CsIO2F2 (space group Pca2_1) by r2SCAN+rVV10 → cell volume V (Z = 4) 475.2 Å³, volume per atom 19.80 Å³
Sr2RhCoSi2 (space group P-4m2) by GGA-PBEsol → unit cell volume 136.7 Å³, number of atoms in the cell 6, volume per atom 22.78 Å³